Calculated properties

Bi4Se5S in C2/m, n-type conduction; HSE06 + spin-orbit coupling; thermoelectric power at 300 K and a carrier density of 1e+18 cm⁻³ -94 uV/K; thermoelectric power at 300 K and a carrier density of 1e+19 cm⁻³ -129 uV/K; thermoelectric power at 300 K and a carrier density of 1e+20 cm⁻³ -72 uV/K
1:2 ordered perovskite Ba3CaTa2O9, positive charge carriers (holes); HSE06 + spin-orbit coupling; thermoelectric power at 300 K and a carrier density of 1e+18 cm⁻³ 748 uV/K; thermoelectric power at 300 K and a carrier density of 1e+19 cm⁻³ 550 uV/K; thermoelectric power at 300 K and a carrier density of 1e+20 cm⁻³ 353 uV/K; thermoelectric power at 300 K and a carrier density of 1e+21 cm⁻³ 165 uV/K
Cs(NH3)NH2 in Pnma, positive charge carriers (holes); r2SCAN + spin-orbit coupling (remark: The holes are so heavy that they may hop rather than move in bands, which the calculation assumes); thermoelectric power at 300 K and a carrier density of 1e+18 cm⁻³ 785 uV/K; thermoelectric power at 300 K and a carrier density of 1e+19 cm⁻³ 586 uV/K; thermoelectric power at 300 K and a carrier density of 1e+20 cm⁻³ 387 uV/K; thermoelectric power at 300 K and a carrier density of 1e+21 cm⁻³ 182 uV/K
Fe3Al2Si3 in P-1, n-type conduction; r2SCAN + spin-orbit coupling (remark: The undoped crystal's own electrons and holes change the coefficient by 10 μV/K or more up to 10¹⁸ per cm³ at 300 K, up to 10²⁰ at 600 K and up to 10²¹ at 900 K, and the second set's often at heavier doping and lower temperature too. Those values, of which some even have their sign reversed, hang on the gap, and on giving electrons and holes the same relaxation time. HSE06 gives these bands a gap of 1.00 eV); thermoelectric power at 300 K and a carrier density of 1e+18 cm⁻³ -707 uV/K; thermoelectric power at 300 K and a carrier density of 1e+19 cm⁻³ -523 uV/K; thermoelectric power at 300 K and a carrier density of 1e+20 cm⁻³ -329 uV/K; thermoelectric power at 300 K and a carrier density of 1e+21 cm⁻³ -155 uV/K
CsBe2(BO3)F2 in R32, positive charge carriers (holes); r2SCAN + spin-orbit coupling; thermoelectric power at 300 K and a carrier density of 1e+18 cm⁻³ 717 uV/K; thermoelectric power at 300 K and a carrier density of 1e+19 cm⁻³ 519 uV/K; thermoelectric power at 300 K and a carrier density of 1e+20 cm⁻³ 322 uV/K; thermoelectric power at 300 K and a carrier density of 1e+21 cm⁻³ 132 uV/K
AlPS4 in P-42c, electrons; HSE06 + spin-orbit coupling; thermoelectric power at 300 K and a carrier density of 1e+18 cm⁻³ -530 uV/K; thermoelectric power at 300 K and a carrier density of 1e+19 cm⁻³ -333 uV/K; thermoelectric power at 300 K and a carrier density of 1e+20 cm⁻³ -151 uV/K; thermoelectric power at 300 K and a carrier density of 1e+21 cm⁻³ -44 uV/K
MgSc2HfO6 in R3, n-type conduction; r2SCAN + spin-orbit coupling; thermoelectric power at 300 K and a carrier density of 1e+18 cm⁻³ -803 uV/K; thermoelectric power at 300 K and a carrier density of 1e+19 cm⁻³ -604 uV/K; thermoelectric power at 300 K and a carrier density of 1e+20 cm⁻³ -407 uV/K; thermoelectric power at 300 K and a carrier density of 1e+21 cm⁻³ -216 uV/K
MgCd2S3 in Cmc2_1, positive charge carriers (holes); HSE06 + spin-orbit coupling; thermoelectric power at 300 K and a carrier density of 1e+18 cm⁻³ 595 uV/K; thermoelectric power at 300 K and a carrier density of 1e+19 cm⁻³ 398 uV/K; thermoelectric power at 300 K and a carrier density of 1e+20 cm⁻³ 214 uV/K; thermoelectric power at 300 K and a carrier density of 1e+21 cm⁻³ 83 uV/K